DFT results

Task: estimate the MACE-MPA-0 (machine-learned potential) result for orthorhombic MnMoPtNi intermetallic in Pmmm, No. 47.
Answer: cell volume V 54.21 Å³, number of formula units Z 1 and volume per atom 13.55 Å³

Q: What does DFT (PBEsol) give for TlSe-type thallium indium ditelluride?
A: The cell volume V (16 atoms) is 503.9 Å³.

Task: estimate the DFT (r2SCAN) result for tetragonal TaW₄SiB₂ in I4/mcm, No. 140.
Answer: cell volume V 410.6 Å³ and number of formula units Z 4

Task: estimate the hybrid DFT (HSE06) result for orthorhombic potassium palladium oxide K₂PdO₂ in Immm, No. 71.
Answer: cell volume V 163.3 Å³ and number of formula units Z 2

Task: estimate the DFT (PBE) result for trigonal CoPd intermetallic in P3m1, No. 156.
Answer: cell volume V 106.7 Å³ and number of formula units Z 4

Task: estimate the PET-OMat-S (machine-learned potential) result for Sc4In3N7 in R-3m.
Answer: cell volume V (hexagonal axes) 510.9 Å³ and number of atoms in the cell 42

Q: What does PET-OMat-S+D3(BJ) (machine-learned potential) give for orthorhombic NaGe₃P₃ in Pmc2₁, No. 26?
A: The cell volume V (Z = 2) is 305.5 Å³ and the volume per atom is 21.82 Å³.

Task: estimate the DFT (r2SCAN) result for tetragonal cadmium telluride in I4/mmm, No. 139.
Answer: cell volume V (Z = 2) 112.7 Å³

Task: estimate the DFT (PBEsol) result for tetragonal tungsten silicide WSi in P4/nmm, No. 129.
Answer: cell volume V 55.70 Å³, number of atoms in the cell 4 and volume per atom 13.92 Å³

Task: estimate the DFT (r2SCAN) result for Ti2RuZn in P4/mmm.
Answer: cell volume V (4 atoms) 59.28 Å³

Q: What does DFT (r2SCAN) give for ZrO2 in Pbcn?
A: The cell volume V (12 atoms) is 149.5 Å³ and the volume per atom is 12.46 Å³.

Q: What does DFT (r2SCAN) give for trigonal Al₂Ti₅N₈H₂ in P3̄m1, No. 164?
A: The cell volume V (17 atoms) is 163.4 Å³.

Q: What does r2SCAN+rVV10 give for tetragonal barium lanthanum selenide BaLa₂Se₄ in I4̄2d, No. 122?
A: The cell volume V is 792.7 Å³, the number of formula units Z is 4 and the volume per atom is 28.31 Å³.

Task: estimate the DFT (PBEsol) result for orthorhombic Ni₃Co₂ intermetallic in Cmmm, No. 65.
Answer: cell volume V (Z = 2) 105.7 Å³

Q: What does r2SCAN+rVV10 give for talc-1A (Mg₃Si₄O₁₀(OH)₂)?
A: The cell volume V (21 atoms) is 221.8 Å³.

Q: What does PET-OMat-S (machine-learned potential) give for orthorhombic W₂CoIrNi₂Si₆ in Fmm2, No. 42?
A: The cell volume V is 700.3 Å³ and the number of atoms in the cell is 48.

Q: What does DFT (r2SCAN) give for tetragonal tantalum niobium antimonide Ta₂NbSb in P4₂/mmc, No. 131?
A: The cell volume V (8 atoms) is 146.6 Å³.

Task: estimate the HSEsol result for cubic Cu₁₂Nb₃SbTe₁₆ in I4̄3m, No. 217.
Answer: cell volume V 1665 Å³ and number of formula units Z 2

Q: What does r2SCAN+U give for Cu4PtO5 in P2/m?
A: The cell volume V (Z = 2) is 225.2 Å³ and the volume per atom is 11.26 Å³.

Q: What does r2SCAN+rVV10 give for triclinic N₂S₄O₂ in P1̄, No. 2?
A: The cell volume V (16 atoms) is 289.3 Å³.

Q: What does SCAN give for tetragonal Ir₄ZnGa₃ intermetallic in P4/mmm, No. 123?
A: The cell volume V (8 atoms) is 106.5 Å³.

Task: estimate the SevenNet-0 (machine-learned potential) result for monoclinic potassium yttrium indium oxide K₂YInO₄ in P2/m, No. 10.
Answer: cell volume V (8 atoms) 127.0 Å³ and volume per atom 15.87 Å³

Q: What does DFT (LDA) give for zinc aluminate spinel in Fd3̄m, No. 227?
A: The cell volume V (56 atoms) is 514.5 Å³ and the volume per atom is 9.187 Å³.

Q: What does DFT (PBEsol) give for wurtzite gallium phosphide in P6₃mc, No. 186?
A: The cell volume V is 80.26 Å³ and the number of atoms in the cell is 4.